First-principles data

Ru5Zn2B4 (Pbam) by r²SCAN => ħω_p 3.01 eV, rms band velocity at the Fermi level 3.14 ×10⁵ m/s, product of electrical resistivity ρ and carrier mean free path λ 19.7 ×10⁻¹⁶ Ω m², minimum plasma energy ħω_p 2.60 eV, largest principal value of ω_p 3.53 eV, ρλ product along the best axis 14.2 ×10⁻¹⁶ Ω m²
Ca8PdAu2 (Cm) by r²SCAN => ħω_p 2.54 eV, rms band velocity at the Fermi level 3.39 ×10⁵ m/s, product of electrical resistivity ρ and carrier mean free path λ 27.5 ×10⁻¹⁶ Ω m², minimum plasma energy ħω_p 2.24 eV, largest principal value of ω_p 2.73 eV, ρλ product along the best axis 24.2 ×10⁻¹⁶ Ω m²
HfRh (Pnma) by r²SCAN => ħω_p 3.18 eV, rms band velocity at the Fermi level 4.32 ×10⁵ m/s, product of electrical resistivity ρ and carrier mean free path λ 22.7 ×10⁻¹⁶ Ω m², minimum plasma energy ħω_p 2.62 eV, largest principal value of ω_p 3.69 eV, ρλ product along the best axis 17.7 ×10⁻¹⁶ Ω m²
Ga2TaNb2S6 (R32) by r²SCAN+rVV10 => ħω_p 2.24 eV, rms band velocity at the Fermi level 3.99 ×10⁵ m/s, product of electrical resistivity ρ and carrier mean free path λ 40.4 ×10⁻¹⁶ Ω m², minimum plasma energy ħω_p 0.41 eV, largest principal value of ω_p 2.73 eV, ρλ product along the best axis 27.3 ×10⁻¹⁶ Ω m²
Ni4CuAl3 (P4/mmm) by r²SCAN => ħω_p 5.68 eV, rms band velocity at the Fermi level 5.57 ×10⁵ m/s, product of electrical resistivity ρ and carrier mean free path λ 8.88 ×10⁻¹⁶ Ω m², minimum plasma energy ħω_p 5.36 eV, largest principal value of ω_p 5.83 eV, ρλ product along the best axis 8.33 ×10⁻¹⁶ Ω m²
SrScHfPt2 (I-4m2) by r²SCAN => ħω_p 2.92 eV, rms band velocity at the Fermi level 2.73 ×10⁵ m/s, product of electrical resistivity ρ and carrier mean free path λ 18.3 ×10⁻¹⁶ Ω m², minimum plasma energy ħω_p 2.85 eV, largest principal value of ω_p 2.95 eV, ρλ product along the best axis 17.8 ×10⁻¹⁶ Ω m²
Sc3Al5 (Pnma) by r²SCAN => ħω_p 2.58 eV, rms band velocity at the Fermi level 3.09 ×10⁵ m/s, product of electrical resistivity ρ and carrier mean free path λ 24.3 ×10⁻¹⁶ Ω m², minimum plasma energy ħω_p 2.45 eV, largest principal value of ω_p 2.77 eV, ρλ product along the best axis 21.9 ×10⁻¹⁶ Ω m²
Co5NiAl6 (Cmmm) by r²SCAN => ħω_p 4.39 eV, rms band velocity at the Fermi level 6.06 ×10⁵ m/s, product of electrical resistivity ρ and carrier mean free path λ 16.2 ×10⁻¹⁶ Ω m², minimum plasma energy ħω_p 2.96 eV, largest principal value of ω_p 5.04 eV, ρλ product along the best axis 12.0 ×10⁻¹⁶ Ω m²